DFT results

1. Ga5BeSiBAs8 (space group #111): DFT (r2SCAN) epitaxial strain on silicon (001) at the optimal symmetry-conserving lattice match 0.4 %, minimum coincidence cell area A_min on Si(001) (misfit ≤ 2%) 30 Å², epitaxial strain on Si(001) (best simple symmetry-preserving lattice match) 0.4 %, ε_misfit on Si(001) (best simple lattice match) 0.4 %